| formula | space group | case | functional | remark | result |
|---|---|---|---|---|---|
| Im-3m Na(100) on I4/mmm Ba2ZrO4(001) | - | - | r2SCAN+rVV10 with HSE06 band edges | this method failed a lab check: a barrier's change between two metals on one substrate | n-type Schottky barrier height 0.847 eV; p-type Schottky barrier height 3.76 eV |
| tetragonal Ti$_{3}$Fe$_{4}$Ga | P4/mmm, #123 | (001)-plane biaxial strain: +4.5% | WC | - | average volume per atom 13.1 Å^3/atom |
| La3RuRh | P21/c | - | DFT-r2SCAN | - | electron occupation of the 5d subshell per lanthanum atom 2.1; centroid of the occupied La 5d PDOS (E$_{F}$ = 0) -1.86 eV; electron occupation of the 4f subshell per lanthanum atom 0.2; centroid of the occupied La 4f PDOS (E$_{F}$ = 0) -1.61 eV; electron occupation of the 4d subshell per ruthenium atom 7.4; centroid of the occupied Ru 4d PDOS (E$_{F}$ = 0) -1.84 eV |
| tetragonal Ba$_{2}$Au$_{7}$Sn | P$\bar{4}$m2, #115 | Sn-site Zn, on 1 of 4 sublattice sites | DFT-r2SCAN | - | average DOS within approximately ±0.4 eV of the Fermi level 0.325 states/eV per atom |
| tetragonal Zr$_{2}$Pd$_{2}$InSb | I$\bar{4}$2d, #122 | - | r2SCAN with spin–orbit coupling | The undoped crystal's own electrons and holes change the coefficient by 10 μV/K or more up to 10¹⁹ per cm³ at 600 K and up to 10²⁰ at 900 K, and the second set's often at heavier doping and lower temperature too. Those values, of which some even have their sign reversed, hang on the gap, and on giving electrons and holes the same relaxation time. HSE06 gives these bands a gap of 0.63 eV | Seebeck coefficient at zero doping and T = 300 K -312 μV/K; Seebeck coefficient at zero doping and T = 600 K -191 μV/K; Seebeck coefficient at zero doping and T = 900 K -158 μV/K |
| monoclinic SrVF$_{5}$ | P2$_{1}$/c, #14 | - | DFT-HSE06 | - | maximum magnitude of the atomic-sphere moment μ(V) 1.52 Bohr magnetons |
| rhombohedral SnGeO$_{3}$ | R$\bar{3}$, #148 | - | r2SCAN and r2SCAN+rVV10 | - | maximum polar LO phonon wavenumber 730 cm^-1 |
| cubic PdPtAgBi | F$\bar{4}$3m, #216 | - | DFT-r2SCAN | - | average volume per atom 18.3 Å^3/atom |
| SiO2 | C2221 | +4.5% uniaxial strain along [001] | r2SCAN+D3(BJ) | doubtful: the cell's symmetry or starting geometry may have kept it from a lower structure | E$_{strain}$ 6.369 meV/atom; σ$_{uniaxial}$ (tensile > 0) 0.681 GPa |
| C12H12CuN2O2S | P-1 | - | r2SCAN+rVV10 | - | energy above the convex hull 250 meV/atom; cohesion energy 4.87 eV per atom; mass per unit volume 1.69 g cm⁻³ |
| monoclinic Zr$_{4}$AsTe$_{5}$ | C2/m, #12 | - | r2SCAN+rVV10 | - | single-crystal elastic constant C11 130 GPa; single-crystal elastic constant C12 18.0 GPa; single-crystal elastic constant C13 17.4 GPa; single-crystal elastic constant C22 119 GPa; single-crystal elastic constant C23 46.2 GPa; single-crystal elastic constant C33 107 GPa |
| (100) tetragonal GaIrO$_{4}$ surface | I4$_{1}$md, #109 | terminated by O over GaIrO$_{2}$ | DFT-r2SCAN | - | isotropic part of the surface stress tensor (positive for tension) 2.2 N/m |
| monoclinic Cd$_{2}$Ge$_{2}$AsP$_{2}$Sb | C2, #5 | constrained to the Cd$_{2}$Sn$_{2}$AsP$_{2}$Sb lattice | revTPSS | - | theoretical energy gap 0.00 eV |
| LaNiIn | P-62m | (11-20) surface, no spin | DFT-r2SCAN | - | surface formation energy 1.08 J/m^2 |
| monoclinic Hg$_{3}$TeS$_{2}$ | Cc, #9 | electron transport | r2SCAN with spin–orbit coupling | The undoped crystal's own electrons and holes change the coefficient by 10 μV/K or more up to 10¹⁸ per cm³ at 300 K, up to 10¹⁹ at 600 K and up to 10¹⁹ at 900 K, and the second set's often at heavier doping and lower temperature too. Those values hang on the gap, and on giving electrons and holes the same relaxation time. r2SCAN usually makes a gap too narrow | thermopower at 300 K for a doping level of 1e+18 cm⁻³ -80 μV/K; thermopower at 300 K for a doping level of 1e+19 cm⁻³ -59 μV/K |
| TiSbTe4 | C2/m | - | r2SCAN+rVV10 | - | average volume per atom 30.1 Å^3/atom |